Computed values

DFT (r2SCAN) run on La3ScSi2 (space group Immm) finished: ρ = 5.13 g/cc